First-principles data

| compound | space group | theory | result | experiment |
|---|---|---|---|---|
| BaCuAsS4 | I-4 | r2SCAN | Kurtz–Perry effective second-harmonic generation coefficient d_KP 96.4 pm/V; maximum SHG coefficient d for parallel pump and harmonic polarizations 132 pm/V; Miller's rule coefficient Δ 0.620 pm/V | - |
| mullite-type Al₅O₆(BO₃) | - | r2SCAN+rVV10 | G-modulus 84 GPa; tensile modulus 218 GPa | shear modulus = 85 GPa (ceramic, 99% dense), Young's modulus = 214 GPa (ceramic, 99% dense) |
| Rb3KMn2Cl8 | P-3m1 | r2SCAN+U+rVV10 | conduction-band effective mass parallel to the ab plane 0.52 m_0; c-axis electron effective mass 0.54 m_0 | - |
| La₂PdGa₂ | #12 | r2SCAN | Ga–Ga nearest-neighbor distance 2.60 Å; d_NN(Pd–Ga) 2.62 Å; d_NN(La–Pd) 2.76 Å | - |